Simulation summary

C3H16Cd2N2O14S3 (P-1) was studied in DFT-HSE06, where its computed direct gap E<sub>g</sub>^dir equals 6.27 eV and its computed SOC-corrected band gap equals 6.23 eV.

Within r2SCAN+SOC, electrons in Cs2Pt (P63/mmc) is found to have a (S²σ/τ)_max at room temperature of 47 ×10¹⁰ W/(m K² s), a (S²σ/τ)_max at T = 600 K of 86 ×10¹⁰ W/(m K² s) and a (S²σ/τ)_max at T = 900 K of 110 ×10¹⁰ W/(m K² s).

cubic SnFeRuZr (F-43m) (lattice fixed to that of ZrRuFeGe) was studied in DFT-r2SCAN, where its highest spin moment of any atom equals 0.001 μB, its Voigt-Reuss-Hill Poisson ratio ν<sub>VRH</sub> equals 0.290, its speed of sound (longitudinal, polycrystalline) equals 6.845 km/s, its transverse elastic wave velocity in the polycrystal equals 3.724 km/s and its Debye characteristic temperature from elastic data equals 508.5 K.

tetragonal AuWTa<sub>2</sub> (P4<sub>2</sub>/mmc) was studied in DFT-r2SCAN, where its heat of formation equals 0.09 eV per atom.